Simulation summary

formula	space group	case	functional	remark	unpaired-electron count n_unp at a net charge of 0	unpaired-electron count n_unp at a net charge of -1
orthorhombic ZnSiN2	Pna21	Al on Si's site	r2SCAN with HSE06 band edges	further charges may be stable	1	0.00